DFT results

Ca6Mg2Ir intermetallic (space group Fm-3m) / r²SCAN / shear modulus of elasticity: 11.9 GPa / Young modulus: 30.4 GPa / Poisson ratio: 0.28 / D_calc: 2.52 g cm⁻³ / bulk modulus: 22.9 GPa / universal elastic anisotropy index: 0.47